Simulation summary

Compound	Space group	Functional	Remark	Result
Na$_2$HgSiS$_4$	I-4	HSE06 hybrid DFT	-	theoretical E$_g$^dir 3.52 eV; theoretical fundamental gap including spin–orbit effects 3.25 eV; theoretical lowest direct bandgap including spin-orbit interaction 3.51 eV
film of Cmcm CsCuO(100) on Pnna GeAsSe(001)	-	r2SCAN+rVV10 with HSE06 band edges	-	VBO (CsCuO relative to GeAsSe) 1.40 eV; CBO (CsCuO relative to GeAsSe) 1.31 eV
Zr$_2$AlSiGe	Imm2	PET-OMat-S (machine-learned potential)	without LO-TO splitting	highest phonon wavenumber at q = 0 (without LO–TO splitting) 382 cm-1
MgPt2Cu	I4/mmm	r2SCAN meta-GGA	-	Drude plasma energy ħΩ_p 6.69 eV; root-mean-square Fermi velocity 8.62 ×10⁵ m/s; figure of merit ρ$_{0λ}$ 9.68 ×10⁻¹⁶ Ω m²; ω$_p$,min 6.27 eV; plasma frequency along the direction where it is highest 6.89 eV; ρλ product along the best axis 9.10 ×10⁻¹⁶ Ω m²